Task: estimate the r²SCAN + SOC result for intermetallic W2CoPt (space group I4/mmm).
Answer: orbital moment of Pt for c-axis magnetisation 0.026 Bohr magnetons, orbital moment μ_L of Co for spins parallel to the a axis 0.084 Bohr magnetons and orbital moment μ_L of Pt for spins parallel to the a axis 0.030 Bohr magnetons

Task: estimate the r²SCAN + SOC result for the calcium vanadium nickel phosphide CaVNiP2 (space group I-4m2).
Answer: orbital moment of V for c-axis magnetisation -0.006 Bohr magnetons, orbital moment of Ni for c-axis magnetisation 0.010 Bohr magnetons, orbital moment μ_L of V for spins parallel to the a axis -0.010 Bohr magnetons and orbital moment μ_L of Ni for spins parallel to the a axis 0.006 Bohr magnetons

Q: What does r²SCAN + SOC give for intermetallic CrFe2Ir (space group I-4m2)?
A: The orbital moment of Cr for c-axis magnetisation is 0.002 Bohr magnetons.

Q: What does r²SCAN + SOC give for the radium chromium sulfide RaCrS2 (space group P4/nmm)?
A: The orbital moment of Cr for c-axis magnetisation is -0.024 Bohr magnetons.